Computed values

| Compound | Space group | Method | Result |
|---|---|---|---|
| CS14 | R-3m | PBEsol+D3 | volume of the unit cell (hexagonal axes) 1061 Å³; number of atoms in the cell 45 |
| Cu2ZnGeTe4 | C2 | r2SCAN | volume of the unit cell 435.0 Å³; number of formula units Z 2 |
| K2UNp2Se6 | C2/m | r²SCAN+rVV10 | unit cell volume 712.4 Å³; number of formula units Z 2 |
| FePt3 | I4/mmm | r²SCAN+rVV10 | unit cell volume 116.3 Å³; number of formula units Z 2; volume per atom 14.54 Å³ |